Formula, Space group, System, Theory, Remark, Result
monoclinic SnHf4S10, C2/m, "two-dimensional (2D) nanosheet, 1 monolayer", HSE06+D3, -, cleavage energy 0.2 J/m²
monoclinic CuAg2NiO4, P2/m, -, GGA-PBEsol, doubtful, volume 11 Å³ per atom
rhombohedral Ga4HgP4Se, R3m, H interstitial, r2SCAN with HSE06 band edges, -, transition level above valence band (+1/-1) 1.20 eV; transition level below conduction band (+1/-1) 0.44 eV
tetragonal Al4Cr, I4/m, -, SevenNet-l3i5 (machine-learned potential), doubtful: it relaxed to a cell whose proportions differ from the given one's by over 8%, bulk modulus 115 GPa
NaLiSrBr4, Cm, -, GGA-PBEsol, -, lowest optical phonon at the zone centre (negative if imaginary) 28.27 cm⁻¹
AlInP2(100) [P-4m2] [zincblende (110)]/BeSe(100) [F-43m] interface, -, -, r2SCAN+rVV10 with HSE06 band edges, -, valence offset (film less substrate) 0.95 eV; conduction offset (film less substrate) -0.20 eV
rhombohedral Tl7SbSe6, R3, -, r2SCAN+rVV10, -, nearest neighbours (Sb–Se) 2.61 Å; nearest neighbours (Tl–Se) 2.62 Å
monoclinic Mn6MgO12, Cc, -, r2SCAN+U, -, largest spin moment within a sphere 3.24 μB; mean spin splitting in the top 1 eV of filled states 0.024 eV; mean spin splitting in the bottom 1 eV of empty states 0.014 eV
monoclinic Au5Rh2La5, C2/m, -, r²SCAN, -, unscreened plasma energy of free electrons 2.94 eV; least unscreened plasma energy over polarisations 2.41 eV; lowest plasmon 11.54 eV; plasmonic quality −ε1/ε2 at 633 nm 0.05; sunlight absorbed by an opaque piece 43 %; daylight through a 10 nm film 29 %
Ho3Tm2S6, C2/m, -, r²SCAN, 4f levels left out, calculated band gap 0.0 eV
Sc2OsZn, P4/mmm, -, r²SCAN, -, states at Fermi level with spin-orbit coupling 0.49 per eV per atom; cohesive energy with spin-orbit coupling 4.81 eV/atom
rhombohedral lanthanum aluminium oxide, -, "interstitial Ag (Ag_i) diffusion, charge state +1", RPA+ on r2SCAN's orbitals, this method missed its lab check, migration barrier (in all three dimensions) 1.39 eV